Simulation summary

compound & space group & functional & unit cell volume (16 atoms) [Å³] & volume per atom [Å³] \\
\hline
Zr4Ag3Pd5Sn4 & P-43m & MACE-MPA-0 (machine-learned potential) & 300.4 & 18.77 \\